nickel tin sulfide (Ni5SnS) in P4/mmm; DFT (r2SCAN); spectral width of the indefinite-permittivity range 0.00 eV; average interband ε₂ between 800 and 2500 nm 37
anti-ThCr2Si2-type Er2BiO2 in I4/mmm; DFT (r2SCAN); spectral width of the indefinite-permittivity range 2.02 eV; average interband ε₂ between 800 and 2500 nm 2.3
Nb3WMo intermetallic in C2/m; DFT (r2SCAN); spectral width of the indefinite-permittivity range 0.00 eV; average interband ε₂ between 800 and 2500 nm 37
Mg4NiZn3 intermetallic in P4/mmm; DFT (r2SCAN); spectral width of the indefinite-permittivity range 0.00 eV; average interband ε₂ between 800 and 2500 nm 69
BaAu2Ga3 intermetallic in P6/mmm; DFT (r2SCAN); spectral width of the indefinite-permittivity range 0.00 eV; average interband ε₂ between 800 and 2500 nm 36
La2Pd3CuZn4 intermetallic in P-4m2; DFT (r2SCAN); spectral width of the indefinite-permittivity range 0.00 eV; average interband ε₂ between 800 and 2500 nm 40
Sc5Nb intermetallic in Cmmm; DFT (r2SCAN); spectral width of the indefinite-permittivity range 0.00 eV; average interband ε₂ between 800 and 2500 nm 45
Cu2Sn3 intermetallic in R-3c; DFT (r2SCAN); spectral width of the indefinite-permittivity range 0.00 eV; average interband ε₂ between 800 and 2500 nm 83